compound	space group	case	theory	remark	S at carrier concentration 1e+18 cm⁻³ and T = 600 K [uV/K]	S at carrier concentration 1e+19 cm⁻³ and T = 600 K [uV/K]	S at carrier concentration 1e+20 cm⁻³ and T = 600 K [uV/K]	S at carrier concentration 1e+21 cm⁻³ and T = 600 K [uV/K]
Cs₃ReO₅	Cmcm	electrons as charge carriers	r2SCAN with spin–orbit coupling	-	-714	-516	-318	-124
DyAuGe	P63mc	holes	r2SCAN with spin–orbit coupling	The undoped crystal's own electrons and holes change the coefficient by 10 μV/K or more up to 10²⁰ per cm³ at 300 K, up to 10²⁰ at 600 K and up to 10²⁰ at 900 K, and the second set's often at heavier doping and lower temperature too. Those values, of which some even have their sign reversed, hang on the overlap, and on giving electrons and holes the same relaxation time. r2SCAN can close a real gap. In the DFT code and without spin-orbit coupling, HSE06 gives these bands no gap	-27	-25	-10	32
NaErS2	R-3m	holes	DFT-HSE06	-	693	495	303	138
half-Heusler NbFeSb	-	p-type carriers	r2SCAN with spin–orbit coupling	The undoped crystal's own electrons and holes change the coefficient by 10 μV/K or more up to 10¹⁸ per cm³ at 600 K and up to 10¹⁹ at 900 K, and the second set's often at heavier doping and lower temperature too. Those values, of which some even have their sign reversed, hang on the gap, and on giving electrons and holes the same relaxation time. HSE06 gives these bands a gap of 1.25 eV	692	568	371	184
Sr₄LaO(BO₃)₃	Cm	p-type carriers	HSE06 with spin–orbit coupling	-	762	564	366	171
PtSnS	Pca2₁	electrons as charge carriers	HSE06 with spin–orbit coupling	-	-542	-349	-182	-78
baddeleyite TiO₂	-	electrons as charge carriers	HSE06 with spin–orbit coupling	-	-814	-616	-418	-225
chalcopyrite MgGeP₂	-	p-type carriers	r2SCAN with spin–orbit coupling	-	607	413	243	115